Simulation summary

[HSE06] CuAl2AsSe2 (No. 119): magnetic moment = 0.00 μB/formula unit
[r²SCAN] DyAlO3 (No. 167) (remark: other calculations of this phase find no net moment): magnetic moment = 5.0 μB/formula unit
[r2SCAN+rVV10] FrHfCl14 (No. 1): magnetic moment = 1.00 μB/formula unit
[r²SCAN] RuAs12O20 (I23): magnetic moment = 0.00 μB/formula unit
[BEEF-vdW] Mn4CoPd2Ni (No. 139) (remark: another spin order may be lower): magnetic moment = 18.15 μB/formula unit
[r²SCAN] TaBS (No. 164): magnetic moment = 0.00 μB/formula unit
[r2SCAN+U] Sr2MnSbO6 (No. 87): magnetic moment = 4.0 μB/formula unit
[r²SCAN] LuY4Ag2Au3 (No. 166): magnetic moment = 0.00 μB/formula unit